Simulation summary

Hf₂Cr₂C₃ (C2/m)
functional: r²SCAN
cell volume (Z = 2): 165.1 Å³

Au₂HgSnTe₄ (I-42m)
functional: PBEsol
cell volume (Z = 2): 520.7 Å³

TlUO₃ (Pm-3m)
functional: r²SCAN
cell volume (Z = 1): 81.15 Å³
volume per atom: 16.23 Å³

TaNbN (P4/nmm)
functional: PBEsol
cell volume: 77.12 Å³
number of atoms in the cell: 6

Ni₂Al (Cmc2₁)
functional: EAM (force field)
remark: doubtful: it relaxed to a cell whose proportions differ from the given one's by over 8%
cell volume (12 atoms): 153.8 Å³

CaPt₄In₂Sn (R-3m)
functional: PET-OMat-S (machine-learned potential)
remark: doubtful: it relaxed to a cell whose proportions differ from the given one's by over 8%
cell volume (hexagonal axes, Z = 3): 472.2 Å³

Ni2Ag3Cu11 (P3m1)
functional: PET-OMat-S (machine-learned potential)
cell volume (16 atoms): 206.3 Å³

GdYGaAlO6 (P-1)
functional: HSE06
cell volume (20 atoms): 213.4 Å³

Ag₂Ta₄O₁₁ (R-3c)
functional: r²SCAN
cell volume (hexagonal axes): 1235 Å³
number of atoms in the cell: 102

Ti₂Co₃NiSi₄ (C222)
functional: r²SCAN+rVV10
cell volume (Z = 2): 250.0 Å³
volume per atom: 12.50 Å³

H4MnS2Cl2 (C2/m)
functional: rev-vdW-DF2
cell volume (Z = 2): 295.3 Å³
volume per atom: 16.41 Å³

LiGaBr₄ (I-4)
functional: r²SCAN
cell volume: 384.6 Å³
number of formula units Z: 2

Mn₃GaC (Pm-3m)
functional: r²SCAN
cell volume (Z = 1): 63.20 Å³
volume per atom: 12.64 Å³

CdSn2ZnO4 (P4mm)
functional: SevenNet-0+D3(BJ) (machine-learned potential)
cell volume: 118.7 Å³
number of formula units Z: 1

Sc2BN3 (P4/mmm)
functional: PET-MAD-S 1.6 (machine-learned potential)
cell volume (12 atoms): 124.3 Å³

InSb-I
functional: r²SCAN+D4
cell volume (Z = 4): 278.6 Å³

BaSr₃S₆ (Imm2)
functional: r²SCAN
cell volume: 528.5 Å³
number of formula units Z: 2
volume per atom: 26.42 Å³

K₂Au₃Tl (P6₃/mmc)
functional: PBEsol
cell volume: 290.2 Å³
number of atoms in the cell: 12

LaLuO₃ (P3m1)
functional: AM05
cell volume: 70.73 Å³
number of formula units Z: 1
volume per atom: 14.15 Å³

claudetite (As₂O₃)
functional: r²SCAN+D4
cell volume (Z = 4): 310.6 Å³

Mo₂VReS₈ (Imm2)
functional: HSE06+D3(BJ)
cell volume: 390.6 Å³
number of atoms in the cell: 24
volume per atom: 16.27 Å³

Mo₂B₂O₉ (P2₁/c)
functional: r²SCAN
cell volume: 329.9 Å³
number of atoms in the cell: 26

CaMgC (Pnma)
functional: r²SCAN+rVV10
cell volume (12 atoms): 182.9 Å³
volume per atom: 15.24 Å³

Ga(NH2)F2 (Imm2)
functional: HSE06+D3
cell volume: 125.0 Å³
number of atoms in the cell: 12
volume per atom: 10.42 Å³